Computed values

According to r2SCAN+rVV10, LaPb2Sn2 (space group C2/m) has a net moment m per formula unit of 0.00 μ_B.